DFT results

| Compound | Symmetry | Functional | Result |
|---|---|---|---|
| Ca1 Mg3 | #194 | PET-MAD-S 1.6 (machine-learned potential) | cell volume V (8 atoms) 215.1 Å³ |
| Fe1 O6 Pb2 Ti1 | #225 | SevenNet-0 (machine-learned potential) | cell volume V (Z = 4) 500.6 Å³; volume per atom 12.51 Å³ |